| compound | space group | functional | result |
|---|---|---|---|
| BaSrF4 | Pmn2_1 | r2SCAN | volume of the conventional unit cell (12 atoms) 196.1 Å³ |
| Sc10Sb3Te3 | P21/m | r2SCAN+rVV10 | volume of the conventional unit cell 733.4 Å³; number of atoms in the cell 32 |
| wurtzite GaN | P63mc | LAK | volume of the conventional unit cell (4 atoms) 47.12 Å³ |
| famatinite-type Cu3AsSe4 | - | AM05 | volume of the conventional unit cell (16 atoms) 346.1 Å³ |
| Cr2MoN3 | Immm | PBE | volume of the conventional unit cell (12 atoms) 112.0 Å³; volume per atom 9.336 Å³ |
| HfZrSe4I4 | P1 | HSE06+D3 | volume of the conventional unit cell 329.3 Å³; number of atoms in the cell 10 |
| TiVFeCo | F-43m | PBEsol | volume of the conventional unit cell 193.7 Å³; number of atoms in the cell 16 |
| Zn2SSe | R3m | PET-OMat-S (machine-learned potential) | volume of the conventional unit cell (hexagonal axes) 262.6 Å³; number of atoms in the cell 12 |
| Ba2TbNbO6 | I4/m | HSE06 | volume of the conventional unit cell 302.0 Å³; number of atoms in the cell 20 |
| NaLi3(SO4)2 | P-3 | r2SCAN | volume of the conventional unit cell (14 atoms) 146.4 Å³; volume per atom 10.46 Å³ |
| Al10AsP7Sb2 | Pm | PBEsol | volume of the conventional unit cell 352.0 Å³; number of atoms in the cell 20 |
| CsTlIBr2 | P4/mmm | RPBE | volume of the conventional unit cell (Z = 1) 236.8 Å³; volume per atom 47.35 Å³ |